chalcopyrite As2CdSn | r2SCAN | volume of the conventional unit cell (Z = 4): 454.1 Å³
Ti2TaPbC2Sb [P21/m] | r2SCAN | volume of the conventional unit cell: 241.5 Å³ | number of atoms in the cell: 14 | volume per atom: 17.25 Å³